Crystal; Space group; Functional; Remark; Result
RuMg; P4/mmm; DFT (PBE); -; "unit-cell volume 31.13 Å³; number of atoms in the cell 2"
Co2NbTe6; #12; r2SCAN+rVV10; -; cell volume V (Z = 2) 452.9 Å³
RhNiSi4; #166; DFT (PBEsol); -; "unit cell volume (hexagonal axes) 251.1 Å³; number of formula units Z 3"
HfZr3Sn2As2; #156; SevenNet-0 (machine-learned potential); -; "unit cell volume 178.9 Å³; number of formula units Z 1"
Li2AgBi; #225; DFT (r2SCAN); -; "unit cell volume 299.5 Å³; number of atoms in the cell 16"
MnAl2; #123; DFT (r2SCAN); doubtful; cell volume V (3 atoms) 48.99 Å³
silver tetrafluoroborate; #63; DFT (r2SCAN); -; "cell volume 320.6 Å³; number of atoms in the cell 24"
LuCoScSbI2; #160; r2SCAN+rVV10; -; "cell volume (hexagonal axes) 504.9 Å³; number of atoms in the cell 18"
Hf5Ag; #123; DFT (r2SCAN); -; "conventional cell volume (6 atoms) 128.5 Å³; volume per atom 21.42 Å³"
ScAlSi; #129; DFT (r2SCAN); -; "volume of the conventional unit cell 102.9 Å³; number of atoms in the cell 6; volume per atom 17.15 Å³"
Sc5Ge2Te2; #64; DFT (PBEsol); -; unit cell volume (Z = 4) 757.1 Å³
MnSc3O6; #148; DFT (r2SCAN); -; "unit cell volume (hexagonal axes) 691.2 Å³; number of formula units Z 6; volume per atom 11.52 Å³"
CdHg4Se4Te; #119; DFT (r2SCAN); -; "cell volume 611.0 Å³; number of formula units Z 2"
Ba3CrN4; #61; DFT (r2SCAN); -; "unit-cell volume (64 atoms) 1272 Å³; volume per atom 19.88 Å³"
TiBN2; P21; DFT (r2SCAN); -; "unit cell volume 704.0 Å³; number of formula units Z 20"
RbKPb2Bi2; #156; r2SCAN+SOC; -; "conventional cell volume 250.4 Å³; number of formula units Z 1; volume per atom 41.73 Å³"
xenon; #194; rVV10; -; "unit cell volume (2 atoms) 108.8 Å³; volume per atom 54.39 Å³"
Mo5Pt3; #65; r2SCAN+SOC; -; "unit cell volume 244.1 Å³; number of atoms in the cell 16"
CdHgAsI; #160; DFT (LDA); -; "unit-cell volume (hexagonal axes, Z = 3) 379.5 Å³; volume per atom 31.62 Å³"
Ti2CN4; #164; SCAN+rVV10; -; conventional cell volume (Z = 1) 72.75 Å³
BaC6; #194; DFT (r2SCAN); -; "cell volume V 171.4 Å³; number of atoms in the cell 14"
BaGe2O3; Imma; DFT (r2SCAN); -; unit cell volume (24 atoms) 447.9 Å³
PbPdBr5; #15; r2SCAN+rVV10; -; cell volume (Z = 4) 854.0 Å³
MgGa2TiO6; R-3; DFT (r2SCAN); -; unit cell volume (hexagonal axes, 240 atoms) 2386 Å³